Task: estimate the DFT-r2SCAN result for B1 Ba2 H1 N2 [Pnma].
Answer: r2SCAN gap without the coupling 2.73 eV

Q: What does DFT-r2SCAN give for C$_{16}$H$_{28}$N$_2$O$_5$S [P1]?
A: The r2SCAN gap without the coupling is 5.08 eV.

Q: What does DFT-r2SCAN give for C16H20ClNO2 [P-1]?
A: The r2SCAN gap without the coupling is 3.73 eV.

Task: estimate the DFT-r2SCAN result for Cs1 Sc1 Se2 [R-3m].
Answer: r2SCAN gap without the coupling 1.64 eV

Q: What does DFT-r2SCAN give for RbCa2NpO6 [R3]?
A: The r2SCAN gap without the coupling is 1.61 eV.

Q: What does DFT-r2SCAN give for alpha-uranyl hydroxide?
A: The r2SCAN gap without the coupling is 2.17 eV.

Task: estimate the DFT-r2SCAN result for H1 Si1 Te1 [C2/m].
Answer: r2SCAN gap without the coupling 2.06 eV

Task: estimate the DFT-r2SCAN result for C$_5$H$_5$AgO$_4$ [C2/c].
Answer: r2SCAN gap without the coupling 3.15 eV